Within r2SCAN, Mn3Pt12Sb [P4/mmm] is found to have a Mn-3d N(E_F) per eV per Mn atom of 0.20, a Pt-5d N(E_F) per eV per Pt atom of 0.75, a Sb-5s N(E_F) per eV per Sb atom of 0.038 and a Sb-5p N(E_F) per eV per Sb atom of 0.19.
Within r2SCAN, CaRh2Ga3 [Cmcm, No. 63] is found to have a Ca-3d N(E_F) per eV per Ca atom of 0.40, a Rh-4d N(E_F) per eV per Rh atom of 0.43, a Ga-4s N(E_F) per eV per Ga atom of 0.035 and a Ga-4p N(E_F) per eV per Ga atom of 0.33.
Within r2SCAN, Pd2Pt2Cu [R-3m] is found to have a Pd-4d N(E_F) per eV per Pd atom of 0.99, a Pt-5d N(E_F) per eV per Pt atom of 1.45 and a Cu-3d N(E_F) per eV per Cu atom of 0.45.
Within r2SCAN, La2Cu4AgAl3 [P-4m2] is found to have a La-5d N(E_F) per eV per La atom of 1.23, a La-4f N(E_F) per eV per La atom of 0.091, a Cu-3d N(E_F) per eV per Cu atom of 0.14, an Ag-4d N(E_F) per eV per Ag atom of 0.083 and an Al-3p N(E_F) per eV per Al atom of 0.80.